Task: estimate the GGA-PBE result for FeNi (space group Pm-3m).
Answer: total spin moment 3.52 μB/formula unit

Task: estimate the r²SCAN result for NaH₂AsO₄·H₂O (space group P2₁2₁2₁).
Answer: total spin moment 0.00 μB/formula unit

Task: estimate the revPBE+D3 result for cubic perovskite MnKF₃ (remark: in its own antiferromagnetic order).
Answer: total spin moment 0.00 μB/formula unit

Task: estimate the GGA-PBEsol result for Co₃RuGeSi₃ (space group R3) (remark: another spin order may be lower).
Answer: total spin moment 0.84 μB/formula unit

Task: estimate the GGA-PBEsol result for CoFe₃Mn (space group Imm2) (remark: doubtful; another spin order may be lower).
Answer: total spin moment 0.58 μB/formula unit

Q: What does r2SCAN+U give for CoRb₂O₄ (space group Pnma)?
A: The total spin moment is 0.00 μB/formula unit.

Q: What does r2SCAN+rVV10 give for Ca2Sn2Te3Se (space group P4mm)?
A: The total spin moment is 0.00 μB/formula unit.

Task: estimate the r2SCAN+rVV10 result for TlOF (space group Pbcm).
Answer: total spin moment 0.00 μB/formula unit

Task: estimate the r²SCAN result for Zr3Nb2Ga3B (space group P63/mcm).
Answer: total spin moment 0.00 μB/formula unit

Q: What does r²SCAN give for CoNbSi (space group F-43m)?
A: The total spin moment is 0.00 μB/formula unit.

Task: estimate the r²SCAN result for Nb₃Zr₁₃N₁₆ (space group Pm-3m).
Answer: total spin moment 0.00 μB/formula unit

Q: What does r²SCAN give for CaCoN (space group P42/mmc)?
A: The total spin moment is 0.00 μB/formula unit.